First-principles data

Y1.5La0.5O3 (space group Ia-3), random alloy
functional: r2SCAN
mean separation between nearest-neighbor yttrium and oxygen atoms: 2.30 Å
mean separation between nearest-neighbor lanthanum and oxygen atoms: 2.41 Å

orthorhombic Cu2ZnO3 (space group Cmmm)
functional: RPA@r2SCAN
formation enthalpy: -0.7 eV atom⁻¹

K6NbAs3O (space group P213)
functional: r2SCAN+rVV10
electron band mass: 1.20 m₀

cubic yttria (space group Ia-3)
functional: an estimate of Ce³⁺'s light (r2SCAN+U ΔSCF and a learned potential's force constants, scaled to measurement)
predicted energy of the 5d–4f luminescence of Ce³⁺: 1.95 eV

orthorhombic lithium gallium oxide (LiGaO2) (space group Pna21), neutral O vacancy (V_O)
functional: HSE06
vacancy-induced change in total magnetic moment: 0.00 Bohr magnetons

monoclinic IGZO (InGaZnO4) (space group P2/m), pair made of an In vacancy and an O vacancy (V_In–V_O), ordered arrangement of the alloy atoms
functional: HSE06
remark: the host may rearrange around v_In–v_O(+2); a lower state of v_In–v_O(+2) may be missing
(0/+2) defect level above the top of the valence band: 0.83 eV
(0/+2) defect level below the bottom of the conduction band: 2.15 eV

Sr3V0.5Ti1.5O7 (space group I4/mmm), random alloy
functional: r2SCAN+U
mean absolute spin magnetic moment within V atomic spheres: 0.75 Bohr magnetons

rhombohedral In3Te4 (space group R-3m), shear strain of +6.75% between the [11-20] and [0001] directions
functional: rVV10
average DOS within approximately ±0.2 eV of the Fermi level: 0.276 states/eV per atom
E_strained − E_unstrained: 5.046 meV atom⁻¹
τ_shear: 0.713 GPa

orthorhombic NiCu2F5 (space group Cmcm), (100)-oriented surface, top layer NiCu2F5, then NiCu2F5
functional: r2SCAN
mean in-plane tensile surface stress: 1.0 N/m

orthorhombic Zr3GeB (space group Cmcm)
functional: r2SCAN
unscreened Drude plasma energy: 3.01 eV
minimum unscreened plasma energy over polarizations: 2.36 eV
energy of the lowest plasmon mode: 17.51 eV
solar absorptance αs (opaque): 49 %
luminous transmittance T_lum for a 10 nm thin film: 32 %
spectral width of the hyperbolic regime: 0.00 eV

α-Al2O3 (space group R-3c), Zn on Al's site next to a vacancy of Al
functional: HSE06
remark: Zn_Al–v_Al(+1) can rearrange into a lower defect; Zn_Al–v_Al can rearrange into a lower defect; the host may rearrange around v_Al(+1); v_Al can rearrange into a lower defect
Eb for Zn_Al (q = 0) + V_Al (q = +1) → (Zn_Al-V_Al) (q = +1) (energy released on pairing): 0.42 eV

monoclinic PuCs3Cl7 (space group Cm)
functional: r2SCAN+U
magnetic moment per atom: 0.4 μ_B/atom

tetragonal RhZr2Ge2 (space group P4/mbm)
functional: r2SCAN
zirconium electric field gradient (Vzz): -4.53 ×10²¹ V/m²
EFG asymmetry parameter η at the Zr site: 0.86
magnitude of CQ(Zr): 19.3 MHz
frequency of the uppermost Zr NQR line: 5.21 MHz
rhodium electric field gradient (Vzz): -8.15 ×10²¹ V/m²
EFG asymmetry parameter η at the Rh site: 0.00

rhombohedral germanium monotelluride, Ge-site Na (Na_Ge), in the growth environment that most promotes this defect
functional: r2SCAN+rVV10 with HSE06 band edges
defect formation energy E^f for a mid-gap Fermi level: -0.15 eV

PtP2(100) [Pa-3]/SrS2(112) [I4/mcm]
functional: r2SCAN+rVV10
separation work: 0.917 J/m2
minimum atom–atom distance between film and substrate: 2.24 Å
interface dipole potential step ΔV: 2.03 eV

orthorhombic Sc3SiS2 (space group Immm)
functional: r2SCAN
crystal density: 3.36 g cm⁻³
energy relative to the most stable decomposition products: 10 meV atom⁻¹
E_coh: 5.48 eV atom⁻¹
DOS at EF: 0.29 per eV per atom

monoclinic GaCaSrGeN (space group P21/m), for T = 600 K
functional: r2SCAN
50% thermal conductivity accumulation frequency: 54 cm^-1
90% thermal conductivity accumulation frequency: 110 cm^-1

V3B4(001) [Immm]/InGaO3(11-20) [P63/mmc]
functional: r2SCAN+rVV10 with HSE06 band edges
remark: this method failed a lab check: a barrier's change between two metals on one substrate
n-type Schottky barrier: -0.18 eV
p-type Schottky barrier: 3.47 eV

Ba2LaSbO6 (space group Pn-3)
functional: r2SCAN
ΔE_hull: 7 meV atom⁻¹
E_coh: 5.62 eV atom⁻¹
crystal density: 6.46 g cm⁻³
spin-orbit-corrected formation energy per atom: -2.853 eV atom⁻¹

Li2MnV(PO4)2 (space group P21/m)
functional: r2SCAN+U shifted to the HSE06 gap
long-wavelength refractive index: 1.69
electronic part of the relative permittivity (εel): 2.87
index of refraction at 589 nm: 1.71
optical birefringence (λ → ∞): 0.019
birefringence at 589 nm: 0.019
Abbe coefficient: 59

orthorhombic cobalt monophosphide (CoP) (space group Cmc21)
functional: r2SCAN
reflectivity for light of wavelength 450 nm: 47 %
reflectivity for light of wavelength 550 nm: 50 %
reflectivity for light of wavelength 633 nm: 52 %
reflectivity for light of wavelength 650 nm: 52 %

P4/nmm LaCuOSe(101) on Pnma BaCu2Se2(001)
functional: r2SCAN+rVV10
separation work: 1.46 J/m2
minimum atom–atom distance between film and substrate: 2.03 Å
interface dipole potential step ΔV: -0.713 eV

monoclinic VNb3O8 (space group Cm), (001)-oriented surface, top layer 2 O, then O and, on the other side, top layer 2 O, then NbVO
functional: r2SCAN
mean surface energy γ: 0.82 J/m2
mean direction-averaged surface stress (tensile positive): 3.4 N/m

trigonal Ir2Sc3 (space group P-3m1)
functional: r2SCAN
unscreened Drude plasma energy: 3.88 eV
minimum unscreened plasma energy over polarizations: 3.41 eV
energy of the lowest plasmon mode: 12.20 eV
solar absorptance αs (opaque): 49 %
luminous transmittance T_lum for a 10 nm thin film: 19 %
spectral width of the hyperbolic regime: 0.00 eV

BiMnO4 (space group I41/amd)
functional: r2SCAN+U
compression modulus: 117 GPa

Pt4Cu7 (space group P-1)
functional: r2SCAN
Fermi-level density of states: 0.47 per eV per atom

hexagonal NiSc6P2 (space group P-62m)
functional: r2SCAN
remark: metallic, and in good metals electrons carry most of the heat
ratio of bulk to shear moduli (K/G): 1.67
longitudinal sound velocity: 6.58 km s⁻¹
transverse elastic wave velocity vt: 3.79 km s⁻¹
average speed of sound: 4.21 km s⁻¹
Debye temperature TD: 471 K
minimum phonon thermal conductivity: 1.1 W/mK

RaCe2EuO6 (space group Pmc21)
functional: r2SCAN
Fermi-level density of states: 1.09 per eV per atom

trigonal Ga2Mg2O2Se3 (space group P-3m1)
functional: SevenNet-l3i5+D3(BJ) (machine-learned potential)
VRH shear modulus G: 15.02 GPa
VRH-averaged elastic modulus E: 39.78 GPa
elastic tensor component C11: 97.18 GPa
elastic tensor component C12: 44.72 GPa
elastic tensor component C13: 15.92 GPa
elastic tensor component C33: 39.67 GPa

SnGeSeTe (space group Cc), Bi substituting for Sn, 1 in 8
functional: PBEsol
lattice constant a: 8.612 Å
b: 8.424 Å
unit-cell edge length c: 7.261 Å
mean distance between the dopant and its 6 nearest neighbours: 3.063 Å
ΔV_atom/V_atom: 0.348 %

orthorhombic GaAlAu2S4 (space group I222)
functional: LDA
formation enthalpy: -0.6 eV atom⁻¹

monoclinic PtNb2Te4 (space group C2/m)
functional: r2SCAN
formation enthalpy: -0.4 eV atom⁻¹